Calculated properties

SrTe<sub>2</sub>Tl<sub>2</sub> in R-3m | r2SCAN+rVV10 | Tl–Te nearest-neighbor distance: 3.22 Å | Sr–Te nearest-neighbor distance: 3.33 Å
YbTe in Fm-3m | r2SCAN+rVV10 | Bader partial charge averaged over Yb sites: 1.44 e | Bader partial charge averaged over Te sites: -1.44 e
BaGaGeZn<sub>2</sub> in I4mm | r2SCAN | occupation n_5p per Ba atom: 6.0 | DOS-weighted average of E − E<sub>F</sub> over occupied Ba 5p states: -13.36 eV | occupation n_3d per Zn atom: 10 | DOS-weighted average of E − E<sub>F</sub> over occupied Zn 3d states: -7.37 eV | occupation n_4s per Ga atom: 1.5 | DOS-weighted average of E − E<sub>F</sub> over occupied Ga 4s states: -6.22 eV
DyOPZn in R-3m, temp. 300 K | r2SCAN | lattice thermal conductivity along the a axis: 9.2 W/(m K) | lattice thermal conductivity along the b axis: 9.2 W/(m K) | c-axis lattice thermal conductivity: 5.1 W/(m K)